Simulation summary

Calculations on MnZrF₆·5H₂O [C2] with r²SCAN+U+rVV10 yield an average QTAIM charge of Mn of 1.64 e, an average QTAIM charge of Zr of 2.89 e, an average QTAIM charge of O of -1.28 e, an average QTAIM charge of H of 0.65 e and an average QTAIM charge of F of -0.77 e.

Calculations on AuCu₄Zn₅ [P4/mmm] with DFT-r2SCAN yield an average QTAIM charge of Cu of -0.17 e, an average QTAIM charge of Au of -0.60 e and an average QTAIM charge of Zn of 0.25 e.

With r²SCAN+rVV10 shifted to the HSE06 gap, we obtain for Br₄KRbSn [I4mm] a n(E ⊥ c) at 589 nm of 2.21 and a refractive index n in the crystallographic c direction at λ = 589 nm of 1.98.

Calculations on AlCuTe₄Zn₂ [I4̄2m] (T = 300 K) with r²SCAN+rVV10 yield a lattice thermal conductivity along the a axis within a single 100 nm grain of 4.9 W m⁻¹ K⁻¹, a lattice contribution to the thermal conductivity along b within one grain of size 100 nm of 4.9 W m⁻¹ K⁻¹ and a grain-interior phonon thermal conductivity parallel to c at 100 nm grain size of 4.3 W m⁻¹ K⁻¹.

As measured, GaKSe4Sn (γ, cubic, Pa-3) has a band gap of 2.1 eV. With DFT-HSE06, we obtain for GaKSe₄Sn [I222] (r2SCAN+rVV10 optimized structure) a theoretical E_gap of 2.6 eV.

Calculations on CsSc₃Se₆Th₂ [P3̄m1] with DFT-r2SCAN yield a bulk modulus K of 70 GPa.

With DFT-r2SCAN, we obtain for PdY [Pnma] a plasma energy of 3.78 eV, an rms electron group velocity at EF of 4.26 ×10⁵ m/s, a bulk resistivity × electron mean free path of 15.6 ×10⁻¹⁶ Ω m², a lowest free-carrier plasma energy of 3.13 eV, a ħω_p (max) of 4.29 eV and a ρ0λ along the best axis of 12.4 ×10⁻¹⁶ Ω m².

With BEEF-vdW, we obtain for α′-Ag3In [Pm-3m] (-1% uniaxial strain along [111]) (remark: doubtful: the k-mesh, or the interpolation on it, may be too coarse) a lowest zone-centre optic mode frequency (negative when imaginary) of 82.84 cm⁻¹.

With r²SCAN+U, we obtain for Cs₃F₆U [C2/m] an energy above the convex hull of 19 meV/atom and a crystal density of 4.89 g/cm³.

Calculations on a (110)-oriented surface of Ga₅Ni₂Y [Immm] (spin-unpolarized) with DFT-PBEsol yield a surface energy σ of 1.3 J m-2.

With DFT-PBEsol, we obtain for P₂SiZr [Pm] a Debye temperature from elastic constants of 573.9 K.

With r²SCAN+rVV10, we obtain for a cubic CaO(100)/rhombohedral LaAlO₃(011̄2) junction a shortest distance across the interface of 2.29 Å.

Calculations on NpS₆Tl₃U₂ [C2/m] with r²SCAN+rVV10 yield a CBM effective mass of 0.40 m_0.

Calculations on GdSi deposited on Ge(110) with DFT-r2SCAN yield an interface energy E_int of -0.342 J m-2.

With TPSSh, we obtain for Bi₂GaInO₈ [P1̄] a theoretical min. direct gap of 0.580 eV.

Calculations on C18H16O3 [P-1] with r²SCAN+rVV10 yield an average QTAIM charge of C of 0.12 e, an average QTAIM charge of H of 0.09 e and an average QTAIM charge of O of -1.18 e.

With r²SCAN+rVV10, we obtain for AlGaSb₂ [I4̄2d] a mean atomic volume of 29 Å^3/atom.

Calculations on CrGa₅Ti₆ [Immm] with DFT-r2SCAN yield an average on-site plus induced spin moment μs per Cr of 1.66 Bohr magnetons.

Calculations on hole transport in La₂N₄W [Fddd] with HSE06 with spin–orbit coupling yield a peak τ-scaled power factor σS²/τ at 300 K of 17 ×10¹⁰ W/(m K² s), a peak τ-scaled power factor σS²/τ at 600 K of 35 ×10¹⁰ W/(m K² s) and a peak τ-scaled power factor σS²/τ at 900 K of 43 ×10¹⁰ W/(m K² s).

Calculations on La₂O₆RhZn [R3̄] with DFT-r2SCAN yield an avg. Bader vol. (La) of 17.7 Å^3, an avg. Bader vol. (Zn) of 8.0 Å^3, an avg. Bader vol. (Rh) of 10.5 Å^3 and an avg. Bader vol. (O) of 11.6 Å^3.

Calculations on Bi on Se's site in YBiSe3 [P21/m] (site 2e at 0.75 0.25 -0.02, in the growth that favours it most) with r²SCAN+rVV10 with HSE06 band edges (remark: further charges may be stable) yield a formation energy at the VBM for charge state +3 of -0.69 eV, a formation energy at the VBM for charge state +2 of 0.03 eV, a formation energy at the VBM for charge state +1 of 0.39 eV, a formation energy at the VBM for charge state 0 of 0.79 eV and a formation energy at the VBM for charge state -1 of 1.56 eV.

With r²SCAN+U, we obtain for GeMnO₆Ti [P4₂nm] (T = 300 K) a phonon frequency below which 50% of the heat is carried for a grain size of 100 nm of 147 cm⁻¹ and a phonon frequency below which 90% of the heat is carried for a grain size of 100 nm of 323 cm⁻¹.

Calculations on Ba₂ScSe₆Ta [Fm3̄m] with r²SCAN+rVV10 yield an average QTAIM charge of Ba of 1.54 e, an average QTAIM charge of Sc of 1.77 e, an average QTAIM charge of Ta of 2.04 e and an average QTAIM charge of Se of -1.15 e.

With HSE06 with spin–orbit coupling, we obtain for electrons in BeCN2 [I-42d] a thermoelectric power at 900 K and a carrier density of 1e+18 cm⁻³ of -706 μV K⁻¹, a thermoelectric power at 900 K and a carrier density of 1e+19 cm⁻³ of -508 μV K⁻¹, a thermoelectric power at 900 K and a carrier density of 1e+20 cm⁻³ of -313 μV K⁻¹ and a thermoelectric power at 900 K and a carrier density of 1e+21 cm⁻³ of -143 μV K⁻¹.

Calculations on Se on the Te site in Mg₄Se₃Te [R3m] (growth conditions giving the lowest defect formation energy) with r²SCAN+rVV10 with HSE06 band edges yield a formation energy at the VBM for charge state +1 of 0.15 eV and a formation energy at the VBM for charge state 0 of -0.09 eV.

With DFT-r2SCAN, we obtain for AsNiTa₂ [Amm2] a number of 5d electrons per tantalum atom in filled states of 4.1, a Ta 5d-band center vs. EF (occupied states) of -2.74 eV, a number of 3d electrons per nickel atom in filled states of 8.8, a Ni 3d-band center vs. EF (occupied states) of -2.50 eV, a number of 4s electrons per arsenic atom in filled states of 1.4 and an As 4s-band center vs. EF (occupied states) of -13.16 eV.

With PBEsol with spin–orbit coupling, we obtain for YHf2N3 [P-3m1] a critical temperature for superconductivity with Coulomb parameter μ* = 0.10 of 4.6 K and a critical temperature for superconductivity with Coulomb parameter μ* = 0.16 of 1.5 K.

Calculations on MgZrNi10 [Pmmm] with r²SCAN with spin–orbit coupling yield a magnetocrystalline anisotropy energy per unit volume of 0.37 MJ/m³, a magnetic anisotropy field HK of 3.1 T, a magnetic hardness parameter √(K/(μ₀M_s²)) of 2.26, a BH_max limit of 18 kJ/m³ and a magnetic polarization J (spin only) of 0.30 T.

With DFT-r2SCAN, we obtain for hafnium zirconate [Cmmm] an avg. Bader vol. (Hf) of 10.1 Å^3, an avg. Bader vol. (Zr) of 10.1 Å^3 and an avg. Bader vol. (O) of 14.0 Å^3.

With HISS, we obtain for Al₃Ti₂Zn [R3̄m] a lowest zone-centre optic mode frequency (negative when imaginary) of 101.8 cm⁻¹.

With DFT (LDA), we obtain for HfTe₆VZr [R3] an average DOS within approximately ±0.4 eV of the Fermi level of 0.517 states/eV per atom, a spin polarisation in the vicinity of the Fermi level of 47.86 % and a maximum spin magnetic moment on a single atom of 1.416 Bohr magnetons.

With MACE-MPA-0 (machine-learned potential), we obtain for CsSe₄TlY₂ [P6̄m2] a lowest zone-centre optic mode frequency (negative when imaginary) of 33.54 cm⁻¹.